First-principles data

crystal  symmetry  theory  result
SrZn2O3  No. 71  r2SCAN meta-GGA  square root of the per-axis mean-square displacement (MSD) of Sr at 0 K 0.042 Å; square root of the per-axis mean-square displacement (MSD) of Zn at 0 K 0.041 Å; square root of the per-axis mean-square displacement (MSD) of O at 0 K 0.059 Å
GdZnAsO  No. 129  r2SCAN meta-GGA  square root of the per-axis mean-square displacement (MSD) of Gd at 0 K 0.033 Å; square root of the per-axis mean-square displacement (MSD) of Zn at 0 K 0.048 Å; square root of the per-axis mean-square displacement (MSD) of As at 0 K 0.043 Å; square root of the per-axis mean-square displacement (MSD) of O at 0 K 0.054 Å
CaLaNiFeO6  No. 7  r²SCAN+U  square root of the per-axis mean-square displacement (MSD) of Ca at 0 K 0.049 Å; square root of the per-axis mean-square displacement (MSD) of La at 0 K 0.033 Å; square root of the per-axis mean-square displacement (MSD) of Ni at 0 K 0.036 Å; square root of the per-axis mean-square displacement (MSD) of Fe at 0 K 0.034 Å; square root of the per-axis mean-square displacement (MSD) of O at 0 K 0.058 Å
Cu2SnS3  Cmc21  r2SCAN meta-GGA  square root of the per-axis mean-square displacement (MSD) of Cu at 0 K 0.054 Å; square root of the per-axis mean-square displacement (MSD) of Sn at 0 K 0.039 Å; square root of the per-axis mean-square displacement (MSD) of S at 0 K 0.051 Å